formula	space group	functional	result
orthorhombic Mn4Fe3Ni	Fmm2, no. 42	MEAM (force field)	conventional cell volume (32 atoms) 384.4 Å³
tetragonal AuGaSe2	I-42d, no. 122	B1WC	volume of the conventional unit cell 381.3 Å³; number of formula units Z 4
tetragonal MnNi4B2Si	I4/mcm, no. 140	DFT (PBE)	unit cell volume (Z = 4) 312.3 Å³
Mg5S3Se2	R3m	DFT (PBEsol)	volume of the unit cell (hexagonal axes, 30 atoms) 718.6 Å³
orthorhombic HfNbTi2C4	Cmmm, no. 65	TM	unit cell volume 175.0 Å³; number of formula units Z 2
monoclinic LiInSn2Se6	Cc, no. 9	HSEsol	volume of the unit cell (40 atoms) 1210 Å³
tetragonal ordered Hf0.75Zr0.25C	P4/mmm, no. 123	r2SCAN meta-GGA	volume of the unit cell 101.1 Å³; number of atoms in the cell 8
triclinic C24H15F6O8NS8	P-1, no. 2	HSE06+D3	volume of the unit cell (Z = 1) 661.6 Å³